Simulation summary

Q: What does r2SCAN+rVV10 give for Rb4Cu2BiSb (Amm2)?
A: The unit cell volume (Z = 2) is 574.9 Å³.

Q: What does r2SCAN+rVV10 give for SnI4 (P21/c)?
A: The unit cell volume is 900.6 Å³ and the number of atoms in the cell is 20.

Task: estimate the CHGNet 0.3.0 (machine-learned potential) result for SrZn₂Sb₂ (P3̄m1).
Answer: unit cell volume 139.8 Å³, number of formula units Z 1 and volume per atom 27.95 Å³

Q: What does DFT (PBE) give for SrNiSi₃ (I4mm)?
A: The unit cell volume (10 atoms) is 172.9 Å³.

Q: What does r2SCAN+rVV10 give for MnSi₂Bi (P4/nmm)?
A: The unit cell volume (Z = 2) is 145.0 Å³.

Task: estimate the PET-OMat-S (machine-learned potential) result for CrCu₃ (Pmmn) (remark: not the ground state).
Answer: unit cell volume 100.5 Å³ and number of formula units Z 2

Task: estimate the PBE+U result for Cu2ScGaO4 (P-3m1).
Answer: unit cell volume (8 atoms) 98.00 Å³ and volume per atom 12.25 Å³

Q: What does DFT-LDA give for Cd₂SeTe (P4/mmm)?
A: The unit cell volume is 94.90 Å³, the number of atoms in the cell is 4 and the volume per atom is 23.73 Å³.

Task: estimate the r2SCAN+U result for Cs3Hg2NiF9 (P-3m1).
Answer: unit cell volume (Z = 1) 261.8 Å³

Q: What does SevenNet-0 (machine-learned potential) give for BaPbZr₂O₆ (Pmm2)?
A: The unit cell volume (Z = 1) is 153.7 Å³.

Q: What does LAK give for hexagonal close-packed Li?
A: The unit cell volume is 41.99 Å³ and the number of atoms in the cell is 2.

Q: What does HSE06 hybrid DFT give for SrLuAgSe3 (Cmcm)?
A: The unit cell volume is 605.8 Å³ and the number of formula units Z is 4.

Task: estimate the r2SCAN+rVV10 result for WS₂ (P6₃mc).
Answer: unit cell volume 107.9 Å³, number of formula units Z 2 and volume per atom 17.99 Å³

Task: estimate the rev-vdW-DF2 result for Mo₄SSeTe₆ (P3m1).
Answer: unit cell volume 283.6 Å³ and number of atoms in the cell 12

Task: estimate the r2SCAN meta-GGA result for Sc₄TiIn₅ (P4/mmm).
Answer: unit cell volume (10 atoms) 215.6 Å³ and volume per atom 21.56 Å³

Q: What does DFT (PBEsol) give for PuS (Pm3̄m)?
A: The unit cell volume (2 atoms) is 38.40 Å³ and the volume per atom is 19.20 Å³.

Q: What does PET-MAD-S 1.6 (machine-learned potential) give for CsCl-type CsBr (Pm3̄m)?
A: The unit cell volume (Z = 1) is 80.87 Å³ and the volume per atom is 40.43 Å³.

Task: estimate the HSE06 hybrid DFT result for LaRu₂Zn₂C (P4/mmm).
Answer: unit cell volume 94.47 Å³ and number of atoms in the cell 6

Q: What does DFT (PBE) give for CsCl-type YAg?
A: The unit cell volume (Z = 1) is 48.40 Å³.

Q: What does AM05 give for Mg₃Rh₃Ge (R3̄m)?
A: The unit cell volume (hexagonal axes) is 337.1 Å³ and the number of atoms in the cell is 21.

Task: estimate the DFT (PBEsol) result for Mg₂RuH₆ (Fm3̄m).
Answer: unit cell volume 283.5 Å³ and number of formula units Z 4

Q: What does AM05 give for ε-TaN (P6̄2m)?
A: The unit cell volume (Z = 3) is 67.10 Å³.

Q: What does r2SCAN meta-GGA give for Li₂MgH₄ (P4₁22)?
A: The unit cell volume is 274.1 Å³, the number of atoms in the cell is 28 and the volume per atom is 9.790 Å³.

Task: estimate the DFT (PBEsol) result for ZnCdGa₄O₈ (C2/m).
Answer: unit cell volume 303.8 Å³ and number of formula units Z 2